{"compound": "V4SnC2S", "space_group": "P-6m2", "method": "r²SCAN", "main component Vzz of the EFG tensor at Sn [×10²¹ V/m²]": -27.7, "quadrupole asymmetry parameter for tin": 0.00, "main component Vzz of the EFG tensor at C [×10²¹ V/m²]": 0.44, "quadrupole asymmetry parameter for carbon": 0.00, "main component Vzz of the EFG tensor at S [×10²¹ V/m²]": 1.79, "quadrupole asymmetry parameter for sulfur": 0.00}
{"compound": "Ga2Se3", "space_group": "I41md", "system": "+2.4% biaxial strain in the (001) plane", "method": "r²SCAN", "unit cell dimension a [Å]": 7.292, "cell parameter along the c axis [Å]": 10.98, "ρ [g/cm³]": 4.280, "average nearest-neighbour interatomic distance [Å]": 2.396, "d_min(Se–first shell) [Å]": 2.379, "largest Se–ligand distance in the first coordination shell [Å]": 2.491}
{"compound": "BaSrCa2Au", "space_group": "P4/mmm", "method": "r²SCAN", "interband ε2 at 0.5 eV": 54, "interband ε2 at 0.75 eV": 40, "interband ε2 at 1 eV": 26, "interband ε2 at 1.25 eV": 19, "interband ε2 at 1.5 eV": 13, "interband ε2 at 2 eV": 5.8}
{"compound": "Ga₂AgCa₂", "space_group": "#12", "method": "r²SCAN", "second-order elastic constant C44 [GPa]": 28.0, "second-order elastic constant C55 [GPa]": 20.7, "second-order elastic constant C66 [GPa]": 28.6, "second-order elastic constant C15 [GPa]": 0.5, "second-order elastic constant C25 [GPa]": 4.5, "second-order elastic constant C35 [GPa]": 0.1}